DFT results

Crystal, Symmetry, System, Functional, Remark, Result
cubic PbSn3Te4, Pm-3m, conduction electrons, r2SCAN + SOC, "The undoped crystal's own electrons and holes change the coefficient by 10 μV/K or more up to 10¹⁹ per cm³ at 300 K, up to 10²⁰ at 600 K and up to 10²⁰ at 900 K, and the second set's often at heavier doping and lower temperature too. Those values, of which some even have their sign reversed, hang on the overlap, and on giving electrons and holes the same relaxation time. r2SCAN can close a real gap. HSE06 gives these bands no gap", "highest power factor over relaxation time (with a coefficient of at least 100 microvolt per K, 600 K) 54 ×10¹⁰ W/(m K² s)"
SrMg2N2, P-3m1, electrons, HSE06 + SOC, -, "highest power factor over relaxation time (with a coefficient of at least 100 microvolt per K, 300 K) 10 ×10¹⁰ W/(m K² s)"
monoclinic Ge(SO3)2, P2_1/c, hole transport, HSE06 + SOC, "The holes are so heavy that they may hop rather than move in bands, which the calculation assumes", highest power factor over relaxation time (300 K) 15 ×10¹⁰ W/(m K² s); highest power factor over relaxation time (600 K) 19 ×10¹⁰ W/(m K² s); highest power factor over relaxation time (900 K) 20 ×10¹⁰ W/(m K² s)
tetragonal AgCuIn2S4, I-4, hole transport, HSE06 + SOC, -, highest power factor over relaxation time (300 K) 17 ×10¹⁰ W/(m K² s); highest power factor over relaxation time (600 K) 43 ×10¹⁰ W/(m K² s); highest power factor over relaxation time (900 K) 65 ×10¹⁰ W/(m K² s)
Ag2SnTe3, Cmc21, electrons, r2SCAN + SOC, "The undoped crystal's own electrons and holes change the coefficient by 10 μV/K or more up to 10¹⁹ per cm³ at 600 K and up to 10²⁰ at 900 K, and the second set's often at heavier doping and lower temperature too. Those values hang on the gap, and on giving electrons and holes the same relaxation time. r2SCAN usually makes a gap too narrow. HSE06 gives these bands a gap of 0.38 eV", "highest power factor over relaxation time (with a coefficient of at least 100 microvolt per K, 300 K) 7.2 ×10¹⁰ W/(m K² s)"
tetragonal Ag2CuSbS4, I-42m, conduction electrons, r2SCAN + SOC, "The undoped crystal's own electrons and holes change the coefficient by 10 μV/K or more up to 10¹⁸ per cm³ at 300 K, up to 10¹⁹ at 600 K and up to 10²⁰ at 900 K, and the second set's often at heavier doping and lower temperature too. Those values hang on the gap, and on giving electrons and holes the same relaxation time. r2SCAN usually makes a gap too narrow. HSE06 gives these bands a gap of 0.68 eV", "highest power factor over relaxation time (with a coefficient of at least 100 microvolt per K, 600 K) 14 ×10¹⁰ W/(m K² s)"
tetragonal HfGa2, I4_1/amd, hole transport, r2SCAN + SOC, "The undoped crystal's own electrons and holes change the coefficient by 10 μV/K or more up to 10²¹ per cm³ at 300 K, up to 10²¹ at 600 K and up to 10²¹ at 900 K, and the second set's often at heavier doping and lower temperature too. Those values hang on the overlap, and on giving electrons and holes the same relaxation time. HSE06 gives these bands no gap", highest power factor over relaxation time (900 K) 4.9 ×10¹⁰ W/(m K² s)
BeSiSb2, I-42d, holes, r2SCAN + SOC, "The undoped crystal's own electrons and holes change the coefficient by 10 μV/K or more up to 10¹⁸ per cm³ at 600 K and up to 10¹⁹ at 900 K, and the second set's often at heavier doping and lower temperature too. Those values hang on the gap, and on giving electrons and holes the same relaxation time. r2SCAN usually makes a gap too narrow. HSE06 gives these bands a gap of 0.73 eV", highest power factor over relaxation time (300 K) 4.8 ×10¹⁰ W/(m K² s); highest power factor over relaxation time (600 K) 19 ×10¹⁰ W/(m K² s); highest power factor over relaxation time (900 K) 39 ×10¹⁰ W/(m K² s)
tetragonal Cd2SnSiAs4, I-4, conduction electrons, HSE06 + SOC, -, highest power factor over relaxation time (300 K) 0.96 ×10¹⁰ W/(m K² s); highest power factor over relaxation time (600 K) 2.6 ×10¹⁰ W/(m K² s); highest power factor over relaxation time (900 K) 6.5 ×10¹⁰ W/(m K² s)
SrGa2As2, P2/m, electrons, r2SCAN + SOC, "The undoped crystal's own electrons and holes change the coefficient by 10 μV/K or more up to 10¹⁸ per cm³ at 900 K, and the second set's often at heavier doping and lower temperature too. Those values hang on the gap, and on giving electrons and holes the same relaxation time. r2SCAN usually makes a gap too narrow. HSE06 gives these bands a gap of 0.83 eV", highest power factor over relaxation time (300 K) 12 ×10¹⁰ W/(m K² s); highest power factor over relaxation time (600 K) 34 ×10¹⁰ W/(m K² s); highest power factor over relaxation time (900 K) 55 ×10¹⁰ W/(m K² s)
rhombohedral Mg3In2S6, R3, hole transport, r2SCAN + SOC, -, highest power factor over relaxation time (300 K) 9.0 ×10¹⁰ W/(m K² s); highest power factor over relaxation time (600 K) 16 ×10¹⁰ W/(m K² s); highest power factor over relaxation time (900 K) 17 ×10¹⁰ W/(m K² s)
tetragonal SBN50 (BaSrNb4O12), P4/mmm, conduction electrons, r2SCAN + SOC, -, "highest power factor over relaxation time (with a coefficient of at least 100 microvolt per K, 300 K) 23 ×10¹⁰ W/(m K² s)"
SrHfO3, Pnma, electrons, HSE06 + SOC, -, "highest power factor over relaxation time (with a coefficient of at least 100 microvolt per K, 300 K) 7.5 ×10¹⁰ W/(m K² s); highest power factor over relaxation time (with a coefficient of at least 100 microvolt per K, 600 K) 29 ×10¹⁰ W/(m K² s)"
spinel Y2MgS4, -, hole transport, HSE06 + SOC, -, highest power factor over relaxation time (300 K) 12 ×10¹⁰ W/(m K² s); highest power factor over relaxation time (600 K) 33 ×10¹⁰ W/(m K² s); highest power factor over relaxation time (900 K) 48 ×10¹⁰ W/(m K² s)
Ta3O7F, Cmmm, electrons, r2SCAN + SOC, -, highest power factor over relaxation time (300 K) 14 ×10¹⁰ W/(m K² s); highest power factor over relaxation time (600 K) 32 ×10¹⁰ W/(m K² s); highest power factor over relaxation time (900 K) 52 ×10¹⁰ W/(m K² s)
Ba5Nb4O15, P-3m1, electrons, r2SCAN + SOC, -, highest power factor over relaxation time (300 K) 15 ×10¹⁰ W/(m K² s); highest power factor over relaxation time (600 K) 33 ×10¹⁰ W/(m K² s); highest power factor over relaxation time (900 K) 46 ×10¹⁰ W/(m K² s)
monoclinic lanthanum zirconium oxide (La2Zr2O7), C2/m, conduction electrons, r2SCAN + SOC, -, highest power factor over relaxation time (300 K) 3.0 ×10¹⁰ W/(m K² s); highest power factor over relaxation time (600 K) 8.2 ×10¹⁰ W/(m K² s); highest power factor over relaxation time (900 K) 14 ×10¹⁰ W/(m K² s)
monoclinic BiInSeS2, P2_1/m, hole transport, r2SCAN + SOC, "The undoped crystal's own electrons and holes change the coefficient by 10 μV/K or more up to 10¹⁸ per cm³ at 900 K, and the second set's often at heavier doping and lower temperature too. Those values hang on the gap, and on giving electrons and holes the same relaxation time. r2SCAN usually makes a gap too narrow. HSE06 gives these bands a gap of 1.35 eV", highest power factor over relaxation time (300 K) 26 ×10¹⁰ W/(m K² s); highest power factor over relaxation time (600 K) 44 ×10¹⁰ W/(m K² s); highest power factor over relaxation time (900 K) 57 ×10¹⁰ W/(m K² s)
Ba2LaAg5S6, C2/m, electrons, r2SCAN + SOC, -, highest power factor over relaxation time (300 K) 4.6 ×10¹⁰ W/(m K² s); highest power factor over relaxation time (600 K) 10 ×10¹⁰ W/(m K² s); highest power factor over relaxation time (900 K) 16 ×10¹⁰ W/(m K² s)
BaAgAs, P63/mmc, holes, r2SCAN + SOC, "The undoped crystal's own electrons and holes change the coefficient by 10 μV/K or more up to 10¹⁸ per cm³ at 600 K and up to 10¹⁹ at 900 K, and the second set's often at heavier doping and lower temperature too. Those values hang on the gap, and on giving electrons and holes the same relaxation time. r2SCAN usually makes a gap too narrow. HSE06 gives these bands a gap of 0.65 eV", "highest power factor over relaxation time (with a coefficient of at least 100 microvolt per K, 300 K) 4.3 ×10¹⁰ W/(m K² s)"
Zr3SnO8, I-42m, holes, r2SCAN + SOC, -, highest power factor over relaxation time (300 K) 32 ×10¹⁰ W/(m K² s); highest power factor over relaxation time (600 K) 47 ×10¹⁰ W/(m K² s); highest power factor over relaxation time (900 K) 49 ×10¹⁰ W/(m K² s)
Mg3TeSe2, Cc, electrons, r2SCAN + SOC, -, "highest power factor over relaxation time (with a coefficient of at least 100 microvolt per K, 300 K) 1.9 ×10¹⁰ W/(m K² s); highest power factor over relaxation time (with a coefficient of at least 100 microvolt per K, 600 K) 15 ×10¹⁰ W/(m K² s)"
orthorhombic Sr2ScInS5, Cmc2_1, hole transport, HSE06 + SOC, -, highest power factor over relaxation time (600 K) 12 ×10¹⁰ W/(m K² s); highest power factor over relaxation time (900 K) 20 ×10¹⁰ W/(m K² s)
rhombohedral tristrontium diarsenate (Sr3(AsO4)2), R-3m, conduction electrons, r2SCAN + SOC, -, highest power factor over relaxation time (300 K) 2.7 ×10¹⁰ W/(m K² s); highest power factor over relaxation time (600 K) 7.4 ×10¹⁰ W/(m K² s); highest power factor over relaxation time (900 K) 13 ×10¹⁰ W/(m K² s)